monoclinic K6H4IBr [C2/m, monoclinic] / r2SCAN / volume of the conventional unit cell (24 atoms): 690.2 Å³ / volume per atom: 28.76 Å³
Zn2SnGe2O8 [C2/m] / MACE-MPA-0+D3(BJ) (machine-learned potential) / unit cell volume (26 atoms): 293.7 Å³